At the SevenNet-0 (machine-learned potential) level, rhombohedral ScNaO₂ (R3̄m) (at 12 GPa) (remark: doubtful: it relaxed to a cell whose proportions differ from the given one's by over 8%) shows a lowest zone-centre optic mode frequency (negative when imaginary) of -281.2 cm⁻¹.